First-principles data

With r2SCAN, we obtain for ZnInGeAs3 (I-42d) a cell volume of 1174 Å³ and a number of atoms in the cell of 48.

Calculations on the potassium zinc nickel fluoride K3ZnNi2F9 (P4/mmm) with r2SCAN+U yield a cell volume of 195.6 Å³ and a number of atoms in the cell of 15.

Calculations on the tungsten hafnium selenide WHfSe4 (P3m1) with LDA yield a cell volume (Z = 1) of 127.5 Å³.

Calculations on Pb2HgO2(SO4) (C2) with r2SCAN yield a cell volume (Z = 2) of 336.2 Å³.

With r2SCAN+U, we obtain for the lithium vanadium oxide Li2VO3 (C2/m) a cell volume (Z = 4) of 204.7 Å³.

With PET-MAD-S 1.6 (machine-learned potential), we obtain for the cadmium sulfide CdS (R3m) a cell volume (hexagonal axes) of 760.8 Å³, a number of atoms in the cell of 30 and a volume per atom of 25.36 Å³.

Calculations on gray tin (Sn) with r2SCAN yield a cell volume (8 atoms) of 283.3 Å³.

Calculations on KGeVTe3 (P21/m) with r2SCAN+rVV10 yield a cell volume (Z = 2) of 363.7 Å³.